{"formula": "NiCoS₂", "sg": "No. 115", "xc": "rVV10", "remark": "not the ground state", "electronic DOS in a window of about ±0.2 eV centered on the Fermi energy [states/eV per atom]": 1.194, "⟨v_F⟩ [10⁵ m/s]": 2.587, "degree of spin polarisation around E_F [%]": -6.34, "elastic stiffness constant C11 [GPa]": -22.43, "elastic stiffness constant C12 [GPa]": -80.76, "elastic stiffness constant C13 [GPa]": 20.22}
{"formula": "Ti4Al3", "sg": "P6/mmm", "case": "+4.5% shear strain between [1-100] and [0001]", "xc": "WC", "electronic DOS in a window of about ±0.2 eV centered on the Fermi energy [states/eV per atom]": 0.609}
{"formula": "WRuCu", "sg": "No. 107", "case": "+1% biaxial strain in the (110) plane", "xc": "r²SCAN+rVV10", "electronic DOS in a window of about ±0.2 eV centered on the Fermi energy [states/eV per atom]": 0.902, "⟨v_F⟩ [10⁵ m/s]": 2.193}
{"formula": "PdNiInSn", "sg": "No. 216", "xc": "mBEEF", "electronic DOS in a window of about ±0.2 eV centered on the Fermi energy [states/eV per atom]": 0.283, "⟨v_F⟩ [10⁵ m/s]": 9.271}
{"formula": "ordered Hf₀.₂Zr₀.₈C", "sg": "No. 139", "xc": "HSE06 hybrid DFT", "electronic DOS in a window of about ±0.2 eV centered on the Fermi energy [states/eV per atom]": 0.094}
{"formula": "Co₂PtNi₂", "case": "(101̄1)-cut slab, about 9 Å thick (on the ordered crystal's own axes), with Fe for the outermost Co", "xc": "DFT (PBEsol)", "electronic DOS in a window of about ±0.2 eV centered on the Fermi energy [states/eV per atom]": 1.303, "degree of spin polarisation around E_F [%]": -71.57, "maximum site-projected spin moment [μB]": 2.979}
{"formula": "CrB-type NbB", "sg": "Cmcm", "xc": "r²SCAN+SOC", "electronic DOS in a window of about ±0.2 eV centered on the Fermi energy [states/eV per atom]": 0.231, "⟨v_F⟩ [10⁵ m/s]": 6.038}
{"formula": "WRu₅", "sg": "No. 189", "xc": "DFT (PBEsol)", "electronic DOS in a window of about ±0.2 eV centered on the Fermi energy [states/eV per atom]": 0.770, "G_H [GPa]": 202.1, "Young's modulus E in the Hill approximation [GPa]": 506.7, "elastic stiffness constant C11 [GPa]": 598.4, "elastic stiffness constant C12 [GPa]": 219.2, "elastic stiffness constant C13 [GPa]": 192.1}
{"formula": "NiGe", "sg": "No. 12", "case": "+1% biaxial strain in the (001) plane", "xc": "r2SCAN meta-GGA", "electronic DOS in a window of about ±0.2 eV centered on the Fermi energy [states/eV per atom]": 0.373, "strain energy [meV/atom]": 2.115, "⟨σ_∥⟩ (tension positive) [GPa]": 2.557}
{"formula": "hcp Ga", "xc": "DFT (PBEsol)", "electronic DOS in a window of about ±0.2 eV centered on the Fermi energy [states/eV per atom]": 0.387, "⟨v_F⟩ [10⁵ m/s]": 16.04, "relative energy E_rel (reference: Pa3̄ structure) [meV/atom]": -18.01}
{"formula": "PrIrGe(010) slab", "sg": "No. 62", "case": "4.4 Å film", "xc": "PBEsol+SOC", "electronic DOS in a window of about ±0.2 eV centered on the Fermi energy [states/eV per atom]": 2.573, "maximum site-projected spin moment [μB]": 2.031, "maximum on-site orbital magnetic moment (absolute value) [μB]": 1.490}
{"formula": "NbNi", "sg": "P4/mmm", "xc": "DFT (PBEsol)", "electronic DOS in a window of about ±0.2 eV centered on the Fermi energy [states/eV per atom]": 0.914, "⟨v_F⟩ [10⁵ m/s]": 4.499, "G_H [GPa]": 55.01, "Young's modulus E in the Hill approximation [GPa]": 151.8, "elastic stiffness constant C11 [GPa]": 321.9, "elastic stiffness constant C12 [GPa]": 142.2, "measured": "NbNi (amorphous): Young's modulus 129.4 GPa"}
{"formula": "Li₃Au₄Zn", "sg": "No. 123", "xc": "DFT (PBEsol)", "electronic DOS in a window of about ±0.2 eV centered on the Fermi energy [states/eV per atom]": 0.265}
{"formula": "Mg₂Ir₃Sb", "sg": "No. 164", "xc": "DFT (PBEsol)", "remark": "doubtful: the average over energy may be far from the value at the Fermi level itself, and can even change the other way", "electronic DOS in a window of about ±0.2 eV centered on the Fermi energy [states/eV per atom]": 0.483}
{"formula": "HfIrCu", "sg": "No. 63", "xc": "SCAN+rVV10", "electronic DOS in a window of about ±0.2 eV centered on the Fermi energy [states/eV per atom]": 0.548}
{"formula": "ReRh₅Ni₂", "sg": "No. 139", "xc": "mBEEF", "electronic DOS in a window of about ±0.2 eV centered on the Fermi energy [states/eV per atom]": 0.921, "degree of spin polarisation around E_F [%]": -20.16, "maximum site-projected spin moment [μB]": 0.779}
{"formula": "Zr4C3P", "sg": "R-3m", "xc": "DFT (PBEsol)", "electronic DOS in a window of about ±0.2 eV centered on the Fermi energy [states/eV per atom]": 0.172, "G_H [GPa]": 145.9, "Young's modulus E in the Hill approximation [GPa]": 354.2, "elastic stiffness constant C11 [GPa]": 389.3, "elastic stiffness constant C12 [GPa]": 107.1, "elastic stiffness constant C13 [GPa]": 123.9}
{"formula": "DyCu₄In", "sg": "No. 216", "xc": "r2SCAN meta-GGA", "electronic DOS in a window of about ±0.2 eV centered on the Fermi energy [states/eV per atom]": 1.397, "degree of spin polarisation around E_F [%]": -90.74}
{"formula": "La₂AuHgSi₂", "sg": "No. 187", "xc": "PBEsol+D3(BJ)", "electronic DOS in a window of about ±0.2 eV centered on the Fermi energy [states/eV per atom]": 0.775}
{"formula": "La2ZrTaGe2", "sg": "Immm", "xc": "r2SCAN meta-GGA", "electronic DOS in a window of about ±0.2 eV centered on the Fermi energy [states/eV per atom]": 0.919}
{"formula": "In₂NBi", "sg": "No. 156", "xc": "SCAN", "electronic DOS in a window of about ±0.2 eV centered on the Fermi energy [states/eV per atom]": 0.367}
{"formula": "LaAgMgGa₄", "sg": "No. 123", "xc": "HSE12s", "electronic DOS in a window of about ±0.2 eV centered on the Fermi energy [states/eV per atom]": 0.377, "G_H [GPa]": 37.59, "Young's modulus E in the Hill approximation [GPa]": 93.45, "elastic stiffness constant C11 [GPa]": 103.8, "elastic stiffness constant C12 [GPa]": 25.91, "elastic stiffness constant C13 [GPa]": 37.70}
{"formula": "PbSiC2", "sg": "R3m", "case": "on the lattice of GeSiC2", "xc": "HSE06 hybrid DFT", "electronic DOS in a window of about ±0.2 eV centered on the Fermi energy [states/eV per atom]": 0.251}
{"formula": "Rh₃Ni₃Cu", "sg": "No. 8", "xc": "HSE06 hybrid DFT", "electronic DOS in a window of about ±0.2 eV centered on the Fermi energy [states/eV per atom]": 0.491, "degree of spin polarisation around E_F [%]": -31.31, "maximum site-projected spin moment [μB]": 1.166}